First-principles data

Calculations on Ge3TeSe2 (P3m1) with r²SCAN+rVV10 yield a spontaneous electric polarisation (P_s) of 73.4 μC cm⁻², an upper bound on the polarization switching barrier of 21.4 meV atom⁻¹, an upper bound to the double-well depth of the polar distortion of 21.4 meV atom⁻¹, an ideal polarisation reversal field (upper limit) of 3.2 MV/cm and an E_nonpolar − E_polar of 21.4 meV atom⁻¹.